Simulation summary

crystal  space group  method  remark  result
Pd$_5$Se  Cmmm, #65  DFT-r2SCAN  -  modulus of rigidity 24.4 GPa; E-modulus 69.6 GPa; Poisson ratio (ν) 0.43; density ρ 11 g/cm3; K 162 GPa; elastic anisotropy (universal index) 7.5
C$_5$H$_5$Br$_2$N  Pca2$_1$, #29  r2SCAN+rVV10  -  number of electrons in occupied 2p states per C atom 2.8; VBM-referenced center of mass of the occupied C 2p partial DOS -5.56 eV; number of electrons in occupied 1s states per H atom 0.6; VBM-referenced center of mass of the occupied H 1s partial DOS -6.52 eV; number of electrons in occupied 2p states per N atom 3.5; VBM-referenced center of mass of the occupied N 2p partial DOS -7.29 eV
Sr$_2$Pt$_6$Si  R$\bar{3}$m, #166  DFT-r2SCAN  -  modulus of rigidity 47 GPa; E-modulus 126 GPa
Zn$_2$ScAl$_3$O$_8$  R$\bar{3}$m, #166  MACE-MPA-0 (machine-learned potential)  without LO-TO splitting  ω$_{max}$(Γ) 683 cm⁻¹
LaNI  C2/m, #12  r2SCAN+rVV10  -  hull distance 37 meV/atom; cohesive energy 5.07 eV atom⁻¹; density ρ 5.83 g/cm3; formation energy with SOC -1.572 eV atom⁻¹
Mg$_2$SeTe  P4/mmm, #123  PET-MAD-S 1.6+D3(BJ) (machine-learned potential)  -  lowest zone-centre optic mode frequency (negative when imaginary) -26.65 cm⁻¹
RbGdTe4  P4/nbm  r2SCAN+rVV10  -  modulus of rigidity 19.0 GPa; E-modulus 47.2 GPa; Poisson ratio (ν) 0.24; density ρ 5.90 g/cm3; K 28.5 GPa; elastic anisotropy (universal index) 1.3
Cd$_8$Te$_7$Se  F$\bar{4}$3m, #216  DFT-HSE06  -  calculated E$_g$ 1.39 eV